First-principles data

InAgS2 (No. 40) by SevenNet-0+D3(BJ) (machine-learned potential) -> unit cell volume (32 atoms) 781.3 Å³
PdLu (No. 11) by DFT (PBEsol) -> volume of the unit cell (Z = 2) 81.10 Å³, volume per atom 20.28 Å³
Ga12MnY3 (No. 123) by r2SCAN meta-GGA -> unit cell volume (16 atoms) 292.8 Å³, volume per atom 18.30 Å³
Co3Ru3Sc2C2 (No. 115) by revPBE -> unit-cell volume (10 atoms) 125.4 Å³
CuSc4AlTe8 (P-42m) by r²SCAN+rVV10+SOC -> conventional cell volume (14 atoms) 481.6 Å³
YLiSF2 (No. 63) by r2SCAN meta-GGA -> unit cell volume 264.4 Å³, number of atoms in the cell 20, volume per atom 13.22 Å³
VSc5N6 (No. 164) by DFT (PBE) -> unit cell volume (12 atoms) 131.4 Å³
ordered Sr0.25Ca0.75Mg2 (No. 156) by MACE-MPA-0 (machine-learned potential) -> unit-cell volume (12 atoms) 349.4 Å³
Al6NiCu3Pt6 (No. 107) by DFT (PBEsol) -> unit-cell volume 447.2 Å³, number of atoms in the cell 32
Ag3Cu2Zr (No. 44) by r2SCAN meta-GGA -> cell volume (Z = 2) 193.9 Å³
Ti3S4F (No. 1) by r²SCAN+rVV10 -> unit cell volume (Z = 3) 407.0 Å³
YFe2CoC (P4/mmm) by HSE06 hybrid DFT (remark: doubtful) -> unit cell volume (5 atoms) 69.44 Å³
VTiSi (P4/nmm) by WC -> unit cell volume (Z = 2) 84.27 Å³, volume per atom 14.04 Å³
Ti2Mn4O9F2 (No. 12) by PBE+U -> cell volume V 438.6 Å³, number of formula units Z 2, volume per atom 12.90 Å³
RbLi2F3 (Immm) by DFT (PBEsol) -> volume of the unit cell (12 atoms) 145.9 Å³, volume per atom 12.15 Å³
Ti3W6AlTa2 (No. 44) by EAM (force field) -> unit-cell volume (24 atoms) 404.2 Å³, volume per atom 16.84 Å³
MoBeO4 (No. 216) by DFT (PBEsol) -> unit-cell volume 472.8 Å³, number of atoms in the cell 24
MgSrF4 (No. 4) by DFT (PBEsol) -> cell volume V (Z = 12) 951.8 Å³
BaSrPb2Te4 (P2/m) by SOGGA -> unit-cell volume (8 atoms) 286.8 Å³
TaNbP2 (C2) by DFT (PBE) -> cell volume 382.7 Å³, number of formula units Z 6
TiSrBaO4 (No. 4) by r2SCAN meta-GGA -> unit cell volume (Z = 2) 267.4 Å³
TiPbO3 (No. 12) by r2SCAN meta-GGA -> unit cell volume (20 atoms) 279.4 Å³, volume per atom 13.97 Å³
CuPN2 (I-42d) by r²SCAN+D3(BJ) -> unit cell volume (16 atoms) 151.2 Å³
SnAlZn3Ag3 (No. 6) by DFT (PBEsol) -> unit cell volume (8 atoms) 138.4 Å³, volume per atom 17.30 Å³
MnFe2Pt3Ni6 (Pmm2) by MACE-MPA-0 (machine-learned potential) -> volume of the conventional unit cell (Z = 1) 151.4 Å³
ZrBaN2 (No. 129) by optB88-vdW -> conventional cell volume 146.2 Å³, number of atoms in the cell 8
AgScS2 (P3m1) by r2SCAN meta-GGA -> cell volume (Z = 1) 83.52 Å³, volume per atom 20.88 Å³
Ag8Hf3SnP8O32 (No. 2) by r²SCANh -> unit cell volume 727.0 Å³, number of atoms in the cell 52, volume per atom 13.98 Å³
FeDyO3 (No. 62) by HSEsol -> volume of the unit cell 218.0 Å³, number of atoms in the cell 20
NiFeTaTi (No. 216) by MACE-MPA-0 (machine-learned potential) -> volume of the unit cell 222.8 Å³, number of atoms in the cell 16
Ba2Sr2BiBr5 (Immm) by r²SCAN+rVV10 -> conventional cell volume (20 atoms) 768.6 Å³
L12 Al3Ta by HSE06 hybrid DFT -> unit cell volume 62.63 Å³, number of formula units Z 1, volume per atom 15.66 Å³